First-principles data

Task: estimate the r2SCAN + spin-orbit coupling result for Zr5CoZn4 in P4/mmm.
Answer: magnetic polarization J (spin only) 0.09 T

Task: estimate the r2SCAN+rVV10 result for an AlAs(100)/BiSe2(100) stack.
Answer: work of separation per unit area 1.57 J/m2 and shortest distance across the interface 2.42 Å

Task: estimate the r2SCAN result for Ir2PtNiAl2 in P4mm.
Answer: softest optical mode frequency at q = 0 (negative if unstable) 85.25 cm^-1

Task: estimate the r2SCAN+U result for monoclinic ZnMnF4 in C2/c.
Answer: atomic volume 11.6 A^3/atom

Q: What does r2SCAN+U give for Mn5Ti4O18 in C2/m (remark: the magnetic order is undecided)?
A: The net magnetization is 0.33 Bohr magnetons per atom.

Q: What does r2SCAN+rVV10 give for orthorhombic NbNi2TeSe in Pnma?
A: The Se-site Vzz is 13.5 ×10²¹ V/m² and the Se quadrupolar asymmetry parameter ηQ is 0.02.

Task: estimate the HSE06 + spin-orbit coupling result for CB electrons in orthorhombic SrO3 in Aea2.
Answer: max. power factor/τ (T = 300 K) 4.6 ×10¹⁰ W/(m K² s), max. power factor/τ (T = 600 K) 13 ×10¹⁰ W/(m K² s) and max. power factor/τ (T = 900 K) 28 ×10¹⁰ W/(m K² s)

Q: What does PET-MAD-S 1.6 (machine-learned potential) give for hexagonal ZrAuZn4 in P6/mmm (+0.8% isotropic strain within the (11-20) plane)?
A: The softest optical mode frequency at q = 0 (negative if unstable) is 66.29 cm^-1.